* BiHgNaSr [F4̄3m, #216], -1.5% biaxial strain in the (001) plane: mTASK theoretical energy gap 1.44 eV